Computed values

| Formula | Space group | Case | Functional | Remark | Result |
|---|---|---|---|---|---|
| VZr6Te2 | P-62m, #189 | - | r2SCAN + SOC | - | magnetic anisotropy constant 0.18 MJ/m³; magnetic anisotropy energy 0.22 meV per magnetic atom |
| TlZr5 | Cmmm, #65 | under biaxial strain of +1.6% in the (010) plane | r2SCAN | - | volume 23.1 Å³/atom |
| Cu3MgO6H6Cl2 | P-3m1, #164 | T/K = 300 | r2SCAN+rVV10 | - | cubic forces at classical thermal displacements percent of harmonic 19 |
| silicon pyrophosphate | P2_1/c, #14 | T/K = 600 | r2SCAN | - | cubic forces at classical thermal displacements percent of harmonic 16; four phonon percent of heat carrying phonons scattering 8; tunnelling percent of conductivity 9 |
| NaSrBeF5 | C2/c | - | r2SCAN | - | mean electron mass 0.58 m_e |
| Ag2Ba3Te4 | C2/m, #12 | electrons in the conduction band | HSE06 + SOC | - | highest power factor over relaxation time (300 K) 5.5 ×10¹⁰ W/(m K² s); highest power factor over relaxation time (600 K) 14 ×10¹⁰ W/(m K² s); highest power factor over relaxation time (900 K) 22 ×10¹⁰ W/(m K² s) |
| α-zirconium diiodide | - | - | r2SCAN+rVV10 | - | elastic constant (C46) -1.5 GPa |
| BeGeSb2 | I-42d, #122 | electrons in the conduction band | r2SCAN + SOC | The undoped crystal's own electrons and holes change the coefficient by 10 μV/K or more up to 10¹⁹ per cm³ at 300 K, up to 10¹⁹ at 600 K and up to 10²⁰ at 900 K, and the second set's often at heavier doping and lower temperature too. Those values, of which some even have their sign reversed, hang on the gap, and on giving electrons and holes the same relaxation time. r2SCAN usually makes a gap too narrow. HSE06 gives these bands a gap of 0.36 eV | Seebeck coefficient at 300 K (doping 1e+18 per cm³) -6 μV/K; Seebeck coefficient at 300 K (doping 1e+19 per cm³) -142 μV/K; Seebeck coefficient at 300 K (doping 1e+20 per cm³) -71 μV/K; Seebeck coefficient at 300 K (doping 1e+21 per cm³) -36 μV/K |
| perovskite RuYO3 | - | - | r2SCAN | - | elastic constant (C11) 385 GPa; elastic constant (C12) 168 GPa; elastic constant (C13) 188 GPa; elastic constant (C22) 310 GPa; elastic constant (C23) 118 GPa; elastic constant (C33) 259 GPa |
| rutile germanium dioxide | - | oxygen–germanium divacancy | r2SCAN | v_Ge–v_O(+2) can rearrange into a lower defect; the host may rearrange around v_Ge–v_O(+2); a lower state of v_Ge–v_O(+2) may be missing; the host may rearrange around v_Ge–v_O(+1); v_Ge–v_O can rearrange into a lower defect | transition level above valence band (+2/+1) -0.06 eV |
| Y4TeS3 | P6_3/mmc, #194 | - | r2SCAN | - | colour CIELAB (L*) 83; colour CIELAB (a*) -1; colour CIELAB (b*) 36; colour CIELAB (C*) 36 |
| zinc sulfide | P6_3mc, #186 | +1% axial strain in the [1-100] direction | r2SCAN+D3(BJ)-ATM | - | energy relative to the unstrained cell 0.599 meV/atom; uniaxial stress, positive in tension 1.014 GPa |
| Au4Se4Br3F | P1, #1 | - | r2SCAN | without LO-TO splitting | top optical phonon 518 cm-1 |
| Zn3Ni3Ge | R-3m, #166 | - | r2SCAN | - | width of hyperbolic range 0.00 eV; mean interband ε2 from 800 to 2500 nm 35 |
| AgMnZr6 | I4/mmm, #139 | - | r2SCAN | - | electrons per atom (filled shells, Zr 4d) 3.2; band centre from the Fermi level (filled shells, Zr 4d) -1.42 eV; electrons per atom (filled shells, Mn 3d) 5.6; band centre from the Fermi level (filled shells, Mn 3d) -2.60 eV; electrons per atom (filled shells, Ag 4d) 9.7; band centre from the Fermi level (filled shells, Ag 4d) -5.57 eV |
| Hf2C | Fd-3m | - | r2SCAN | - | states at the Fermi level 0.32 per eV per atom |
| Ga2RhBa | Cmcm, #63 | - | r2SCAN | - | plasma frequency 3.80 eV; rms Fermi velocity 5.09 ×10⁵ m/s; resistivity times mean free path 19.1 ×10⁻¹⁶ Ω m²; lowest plasma frequency 2.65 eV; highest plasma frequency 4.41 eV; resistivity times mean free path along best axis 16.0 ×10⁻¹⁶ Ω m² |
| C14H16N2O4 | Pc | - | r2SCAN+rVV10 | - | electron density of states mass 5.6 m_e; effective density of conduction states at 300 K 3.3e+20 per cm³; distance to the next conduction band 0.00 eV; hole mass 20 m_e; hole density of states mass 12 m_e; effective density of valence states at 300 K 1.1e+21 per cm³ |
| In3Te | I4/mmm, #139 | - | r2SCAN+rVV10 | - | unscreened plasma energy of free electrons 4.32 eV; least unscreened plasma energy over polarisations 3.57 eV; lowest plasmon 11.93 eV; plasmonic quality −ε1/ε2 at 633 nm 0.38; sunlight absorbed by an opaque piece 30 %; daylight through a 10 nm film 13 % |
| FeSb2O6 | P4_2/mnm, #136 | - | HSE06 | - | sizes of the largest moments within atomic spheres (Fe) 3.48 μB |
| Fe3Mo3C | Fd-3m, #227 | - | r2SCAN | - | net moment 1.08 μB/atom |
| RuCs2Br2F4 | Fmmm, #69 | - | r2SCAN+rVV10 | - | electron density of states mass 12 m_e; effective density of conduction states at 300 K 1.1e+21 per cm³; distance to the next conduction band of its spin 0.28 eV; hole mass 4.2 m_e; hole density of states mass 4.6 m_e; effective density of valence states at 300 K 2.5e+20 per cm³ |
| Ti2MnS6 | P-3m1, #164 | - | r2SCAN+U | - | density 3.10 g/cm³; energy above competing phases 58 meV/atom |
| TaNb3Ni2 | Amm2 | -2.4% biaxial strain in the (100) plane | BEEF-vdW | - | density of states within about 0.2 eV of the Fermi level 0.863 states/eV per atom; energy relative to the unstrained cell 7.748 meV/atom; mean in-plane stress, positive in tension -2.758 GPa |